DFT results

Formula & Symmetry & Functional & Result \\
\hline
C12H16Br2 & P21/c & r²SCAN+rVV10 & nearest neighbours (C–H) 1.08 Å; nearest neighbours (C–C) 1.40 Å; nearest neighbours (C–Br) 2.01 Å \\
Cs$_3$GaF$_7$ & No. 127 & r²SCAN & nearest neighbours (Ga–F) 1.88 Å; nearest neighbours (Cs–F) 2.98 Å \\
delta-YH2 & Fm-3m & r²SCAN & nearest neighbours (Y–H) 2.25 Å \\
La$_6$AgAu$_3$ & No. 11 & r²SCAN & nearest neighbours (La–Au) 2.93 Å; nearest neighbours (La–Ag) 3.11 Å \\
Zr3InS & Cmcm & r²SCAN & nearest neighbours (Zr–S) 2.48 Å; nearest neighbours (Zr–In) 3.00 Å \\
La$_6$Rh$_3$Pd & No. 11 & r²SCAN & nearest neighbours (La–Rh) 2.79 Å; nearest neighbours (La–Pd) 3.03 Å \\
Y$_4$Rh$_2$Cu & No. 166 & r²SCAN & nearest neighbours (Y–Rh) 2.94 Å; nearest neighbours (Y–Cu) 2.97 Å \\
PdZnIn & No. 63 & r²SCAN & nearest neighbours (Pd–Zn) 2.58 Å; nearest neighbours (Pd–In) 2.81 Å \\
Cs2SeO3 & P-3m1 & r²SCAN & nearest neighbours (Se–O) 1.70 Å; nearest neighbours (Cs–O) 2.92 Å \\
CaLaAl$_3$O$_7$ & No. 4 & r²SCAN & nearest neighbours (Al–O) 1.73 Å; nearest neighbours (Ca–O) 2.38 Å; nearest neighbours (La–O) 2.46 Å \\
CaSO$_4$ & No. 88 & r²SCAN & nearest neighbours (S–O) 1.48 Å; nearest neighbours (Ca–O) 2.46 Å \\
TlAgMnBr$_5$ & No. 15 & r²SCAN+U+rVV10 & nearest neighbours (Mn–Br) 2.58 Å; nearest neighbours (Ag–Br) 2.61 Å; nearest neighbours (Tl–Br) 3.30 Å \\